Simulation summary

Crystal & Space group & Functional & Remark & E$_{form}$ [eV atom⁻¹] \\
\hline
Y$_2$Rh$_5$P$_2$ & P4/mmm & TM & doubtful: it includes the strain energy of another functional's geometry & -0.99 \\
Ba$_4$Cu$_3$Au & P$\bar{6}$m2 & PET-OMAD-S (machine-learned potential) & - & -0.13 \\
ZrTi$_2$Sb & Cmcm & r2SCAN meta-GGA & - & -0.58 \\
Pb$_2$CdSnS$_4$ & R$\bar{3}$m & BEEF-vdW & - & -0.57 \\
Mo$_2$Nb$_2$CN & P3m1 & WC & doubtful: it includes the strain energy of another functional's geometry & -0.47 \\
LiAgGaF5 & C2/c & r2SCAN meta-GGA & - & -2.56 \\
Zr$_2$Mo$_3$Mn & R$\bar{3}$m & r2SCAN meta-GGA & - & -0.12 \\
V$_6$PtAl$_5$ & Immm & r2SCAN meta-GGA & - & -0.47 \\
TaRh2Au & Pmmn & r2SCAN meta-GGA & - & -0.44 \\
PbHgSeTe & P4mm & WC & doubtful: it includes the strain energy of another functional's geometry & -0.22 \\
ordered Ni$_3$Ga$_{0.5}$Al$_{0.5}$ & P4/mmm & r2SCAN meta-GGA & - & -0.35 \\
Ag$_3$Ba$_2$SrAsSb$_2$ & Amm2 & DFT (PBEsol) & - & -0.66 \\